{"formula": "titanium nitride (100)/Ba2ZrO4(001) junction", "xc": "r2SCAN+rVV10", "shortest distance across the interface [Å]": 2.21, "interfacial dipole energy [eV]": 2.39}
{"formula": "Pnma Co2Si(001) on Pnma Ca2Si(001)", "xc": "r2SCAN+rVV10", "shortest distance across the interface [Å]": 2.29, "interfacial dipole energy [eV]": 2.20}
{"formula": "I4/mmm VNi3(001) on R-3m Cs2O(0001)", "xc": "r2SCAN+rVV10", "shortest distance across the interface [Å]": 3.22, "interfacial dipole energy [eV]": 2.95}
{"formula": "platinum silicide (100)/antimony trisulfide (100) junction", "xc": "r2SCAN+rVV10", "shortest distance across the interface [Å]": 2.08, "interfacial dipole energy [eV]": 0.05}
{"formula": "LiPd(10-10)/Hf5Te4(110) junction", "xc": "r2SCAN+rVV10", "shortest distance across the interface [Å]": 2.52}
{"formula": "ScPt(110)/calcium oxide (100) junction", "xc": "r2SCAN+rVV10", "shortest distance across the interface [Å]": 2.19, "interfacial dipole energy [eV]": 2.45}
{"formula": "Pm-3m Cu3Au(111) on R3m InSe(0001)", "xc": "r2SCAN+rVV10", "shortest distance across the interface [Å]": 2.58, "interfacial dipole energy [eV]": 0.50}
{"formula": "zirconium disilicide (010)/AuSn(0001) junction, coincidence cell 2", "xc": "r2SCAN+rVV10", "shortest distance across the interface [Å]": 2.49}
{"formula": "Mo3Ge(110)/silver aluminum telluride (110) junction", "xc": "r2SCAN+rVV10", "shortest distance across the interface [Å]": 2.62, "interfacial dipole energy [eV]": -0.43}
{"formula": "tungsten disilicide (110)/tin diselenide (0001) junction", "xc": "r2SCAN+rVV10", "shortest distance across the interface [Å]": 2.42, "interfacial dipole energy [eV]": -0.93}
{"formula": "P-6m2 ZrTe(10-11) on R-3c Ga2O3(10-11)", "xc": "r2SCAN+rVV10", "shortest distance across the interface [Å]": 1.92, "interfacial dipole energy [eV]": -1.58}
{"formula": "hexagonal niobium nitride (10-10)/titanium dioxide (100) [P42/mnm] junction", "xc": "r2SCAN+rVV10", "shortest distance across the interface [Å]": 2.03, "interfacial dipole energy [eV]": -0.867}
{"formula": "Pm-3m RuAl(110) on Fm-3m K2S(110)", "xc": "r2SCAN+rVV10", "shortest distance across the interface [Å]": 2.50, "interfacial dipole energy [eV]": 3.17}
{"formula": "P21/c Pd7Se2(001) on R-3m LiCoO2(10-14)", "xc": "r2SCAN+rVV10", "shortest distance across the interface [Å]": 2.07, "interfacial dipole energy [eV]": 0.57}
{"formula": "dinickel silicide (001)/indium fluoride (10-14) junction", "xc": "r2SCAN+rVV10", "shortest distance across the interface [Å]": 1.61, "interfacial dipole energy [eV]": -2.71}
{"formula": "titanium diselenide (0001)/Zr2N2S(0001) junction", "xc": "r2SCAN+rVV10", "shortest distance across the interface [Å]": 2.99, "interfacial dipole energy [eV]": 0.0317}
{"formula": "NaHoS2(10-14)/silicon(100) junction, coincidence cell 4", "xc": "r2SCAN+rVV10", "shortest distance across the interface [Å]": 2.29, "interfacial dipole energy [eV]": -1.62}
{"formula": "Fm-3m Au(110) on Pnma Bi2S3(100)", "xc": "r2SCAN+rVV10", "shortest distance across the interface [Å]": 2.48}
{"formula": "Ni3Ge(110)/lead telluride (100) junction", "xc": "r2SCAN+rVV10", "shortest distance across the interface [Å]": 2.45}
{"formula": "praseodymium dihydride (111)/AlInAs2(112) [zincblende (110)] junction", "xc": "r2SCAN+rVV10", "shortest distance across the interface [Å]": 1.74, "interfacial dipole energy [eV]": -1.35}
{"formula": "scandium monoselenide (100)/distrontium germanide (100) junction", "xc": "r2SCAN+rVV10", "shortest distance across the interface [Å]": 3.00, "interfacial dipole energy [eV]": 0.78}
{"formula": "platinum(111)/Ba5Ta4O15(0001) junction", "xc": "r2SCAN+rVV10", "shortest distance across the interface [Å]": 2.71, "interfacial dipole energy [eV]": 2.91}
{"formula": "Fddd TiGe2(111) on I-42m Ag2ZnSnS4(110)", "xc": "r2SCAN+rVV10", "shortest distance across the interface [Å]": 2.38, "interfacial dipole energy [eV]": -0.73}
{"formula": "Pm-3m LaZn(110) on Ibam Ba2ZnBi2(011)", "xc": "r2SCAN+rVV10", "shortest distance across the interface [Å]": 2.57, "interfacial dipole energy [eV]": 0.137}